Formula, Space group, System, Method, Remark, Specific surface energy [J/m²]
Al1 H5 Mg1, "C2221, orthorhombic", (001) surface plane, DFT-r2SCAN, -, 0.53
Ga1 Mn2 Ni1 O6, "P1, triclinic", (0001) surface plane, DFT-r2SCAN, -, 1.21
Al1 Be1 Ga1 N4 Si1, "Pc, monoclinic", (010) surface plane, DFT-r2SCAN, -, 1.84
Ga1 Pd1 Y1, "Pnma, orthorhombic", "(001) surface plane, thickness t = 15.0 Å", DFT-HSE06, doubtful: it includes the strain energy of another functional's geometry, 1.54
In5 Li1 Rh4, "C2/m, monoclinic", (100) surface plane, r2SCAN+rVV10, -, 1.25
As7 Ge4 In1 Rb2, "Pmn21, orthorhombic", (001) surface plane, r2SCAN+rVV10, -, 0.34
gamma-boron, -, (112) surface plane, DFT-r2SCAN, -, 2.42
anti-ThCr2Si2-type Gd2BiO2, -, "(101) surface plane, Gd termination above O", DFT-r2SCAN, -, 0.97
K2NiF4-type Ca2SiO4, I4/mmm, "(100) surface, 5.3 Å film", rigid-ion Morse (force field), -, 1.46
O6 Sr1 W2, "C2/m, monoclinic", "(010) surface plane, thickness t = 17.6 Å", r2SCAN+rVV10, -, 1.20
Ni1 Pt4, "I4/m, tetragonal", "(110) surface plane, half a layer of Ni termination above Pt", DFT-r2SCAN, -, 2.09
Al2 O1 Ti3, "P4132, cubic", (211) surface plane, DFT-r2SCAN, -, 2.05
B5 Mo6, "Amm2, orthorhombic", (311) surface plane, DFT-PBEsol, -, 3.11
Cu1 Gd3 O6, "P-1, triclinic", "(01-1) surface plane, half a layer of CuO2 termination above GdO", DFT-r2SCAN, -, 1.54
YRhO3, Pnma, "(100) surface, ending in 2 O over Y", DFT-r2SCAN, -, 1.84
inverse spinel nickel gallate, "P4122, tetragonal", "(110) surface plane, half a layer of Ga termination above NiGaO4", r2SCAN+U, -, 1.63
Mg1 Ni2 O5, "Cmcm, orthorhombic", "(010) surface plane, MgO2 termination above O", DFT-r2SCAN, -, 0.42
eta-Zr3Zn3O, -, (331) surface plane, r2SCAN+rVV10, -, 1.97
CuAlO2 (copper aluminum oxide), "Pna21, orthorhombic", (100) surface plane, DFT-r2SCAN, -, 1.24
Mg4 Sr1, "I4/m, tetragonal", "(110) surface plane, thickness t = 10.2 Å", DFT-r2SCAN, -, 0.69
KLa2NbO6, C2/m, (112) surface, DFT-r2SCAN, -, 0.68
ordered W0.75Mo0.25S2, "P-6m2, hexagonal", (0001) surface plane, r2SCAN+rVV10, -, 0.20
orthorhombic Fe3B, Pnma, (100) surface, DFT-r2SCAN, -, 2.93
Cu2HgSnTe4, I-4, (110) surface, r2SCAN+rVV10, -, 0.47
Ga4Si3P4N12, P-43n, (211) surface, DFT-r2SCAN, -, 2.31
CaBi2O4, P42/mbc, (100) surface, DFT-r2SCAN, -, 0.55
BiIn2S4, P4/nnc, "(110) surface, ending in half a plane of Bi over S", r2SCAN+rVV10, -, 0.44
Cd5Se4Te, I-4, "(100) surface, 19.5 Å film", DFT-r2SCAN, -, 0.63
Ge3 La2 Mg6, "P-62m, hexagonal", "(10-10) surface plane, thickness t = 7.1 Å", PET-OMAD-S (machine-learned potential), -, 0.79
NaBS2 (sodium metathioborate), "R-3c, rhombohedral", "(11-20) surface plane, Na2S termination above S", DFT-r2SCAN, -, 0.27
Nd1 Os2 Si2, "I4/mmm, tetragonal", "(001) surface plane, half a layer of Nd termination above Si", DFT-r2SCAN, -, 1.58
Ca3Sc8ThO16, Pm, (100) surface, DFT-r2SCAN, -, 1.12